Simulation summary

r2SCAN+U predicts that Mo1 O3 [#13] has a total magnetic moment per formula unit of 0.00 μB.

PBE predicts that D019 MoCo3 (remark: other calculations of this phase find no net moment) has a total magnetic moment of 0.92 μB per formula unit.

r2SCAN+rVV10 gives Cs6 Sb2 Te1 Zn1 [#166] a magnetic moment of 0.00 μB per formula unit.

r2SCAN gives Al3 N5 Zn1 Zr1 [#160] a total spin moment of 0.00 μB/formula unit.